Rb2SbBr6 (K2PtCl6 type, Fm-3m, 36 atoms per cell) | experimental | cell volume V 1220 Å³